Simulation summary

## ZrZn2Ge (space group I4/mmm)
r2SCAN meta-GGA results
absorptive part of the interband relative permittivity at 3 eV: 19
absorptive part of the interband relative permittivity at 5 eV: 10

## ordered Hf0.75Zr0.25Al2 (space group P3m1)
r2SCAN meta-GGA results
absorptive part of the interband relative permittivity at 0.5 eV: 62
absorptive part of the interband relative permittivity at 0.75 eV: 43
absorptive part of the interband relative permittivity at 1 eV: 41
absorptive part of the interband relative permittivity at 1.25 eV: 43
absorptive part of the interband relative permittivity at 1.5 eV: 30
absorptive part of the interband relative permittivity at 2 eV: 25

## La3Pt8Cu (space group R3m)
r2SCAN meta-GGA results
absorptive part of the interband relative permittivity at 0.5 eV: 53
absorptive part of the interband relative permittivity at 0.75 eV: 40
absorptive part of the interband relative permittivity at 1 eV: 33
absorptive part of the interband relative permittivity at 1.25 eV: 33
absorptive part of the interband relative permittivity at 1.5 eV: 31
absorptive part of the interband relative permittivity at 2 eV: 21

## Hf2ZrSn (space group P4/mmm)
r2SCAN meta-GGA results
absorptive part of the interband relative permittivity at 3 eV: 15
absorptive part of the interband relative permittivity at 5 eV: 9.4

## Heusler Co2TiGe
r2SCAN meta-GGA results
absorptive part of the interband relative permittivity at 3 eV: 34
absorptive part of the interband relative permittivity at 5 eV: 9.9

## Y2Rh4IrB4 (space group Fmmm)
r2SCAN meta-GGA results
absorptive part of the interband relative permittivity at 0.5 eV: 26
absorptive part of the interband relative permittivity at 0.75 eV: 23
absorptive part of the interband relative permittivity at 1 eV: 24
absorptive part of the interband relative permittivity at 1.25 eV: 35
absorptive part of the interband relative permittivity at 1.5 eV: 29
absorptive part of the interband relative permittivity at 2 eV: 21

## NiRhB (space group Fdd2)
r2SCAN meta-GGA results
absorptive part of the interband relative permittivity at 3 eV: 13
absorptive part of the interband relative permittivity at 5 eV: 9.0

## Ti3Ni (space group Cmcm)
r2SCAN meta-GGA results
absorptive part of the interband relative permittivity at 0.5 eV: 78
absorptive part of the interband relative permittivity at 0.75 eV: 58
absorptive part of the interband relative permittivity at 1 eV: 45
absorptive part of the interband relative permittivity at 1.25 eV: 41
absorptive part of the interband relative permittivity at 1.5 eV: 35
absorptive part of the interband relative permittivity at 2 eV: 21

## Ta5Zn (space group P4/mmm)
r2SCAN meta-GGA results
absorptive part of the interband relative permittivity at 3 eV: 15
absorptive part of the interband relative permittivity at 5 eV: 12

## SrCu2AlSe4 (space group I-42m)
r2SCAN meta-GGA results
absorptive part of the interband relative permittivity at 0.5 eV: 17
absorptive part of the interband relative permittivity at 0.75 eV: 6.5
absorptive part of the interband relative permittivity at 1 eV: 1.3
absorptive part of the interband relative permittivity at 1.25 eV: 1.8
absorptive part of the interband relative permittivity at 1.5 eV: 1.6
absorptive part of the interband relative permittivity at 2 eV: 2.8

## Zr3NiPt2Zn3 (space group P-62m)
r2SCAN meta-GGA results
absorptive part of the interband relative permittivity at 0.5 eV: 100
absorptive part of the interband relative permittivity at 0.75 eV: 49
absorptive part of the interband relative permittivity at 1 eV: 27
absorptive part of the interband relative permittivity at 1.25 eV: 21
absorptive part of the interband relative permittivity at 1.5 eV: 23
absorptive part of the interband relative permittivity at 2 eV: 27

## Li2ScHfPd2In2 (space group P-4m2)
r2SCAN meta-GGA results
absorptive part of the interband relative permittivity at 0.5 eV: 14
absorptive part of the interband relative permittivity at 0.75 eV: 3.0
absorptive part of the interband relative permittivity at 1 eV: 1.4
absorptive part of the interband relative permittivity at 1.25 eV: 1.6
absorptive part of the interband relative permittivity at 1.5 eV: 8.9
absorptive part of the interband relative permittivity at 2 eV: 21